DFT results

Within r²SCAN+rVV10, CrMoSe4 in P-6m2, #187 is found to have a convex hull distance ΔE_hull of 75 meV/atom, an energy of cohesion of 4.08 eV atom⁻¹, a DOS at the Fermi level of 0.10 per eV per atom, a band-structure Sommerfeld coefficient γ_band of 1.38 mJ/(mol K²) and a density of 6.28 g cm⁻³.

Ba2Au5Sn3 in Ibam, #72 was studied in r²SCAN, where its convex hull distance ΔE_hull equals 12 meV/atom, its energy of cohesion equals 3.70 eV atom⁻¹, its DOS at the Fermi level equals 0.43 per eV per atom, its band-structure Sommerfeld coefficient γ_band equals 10.2 mJ/(mol K²), its density equals 10.4 g cm⁻³ and its heat of formation with spin-orbit effects included equals -0.608 eV atom⁻¹.